optB86b-vdW run on BiInSe3 in #166 finished: barrier to sliding, at the harder gap if there are two = 2.91 meV/Å²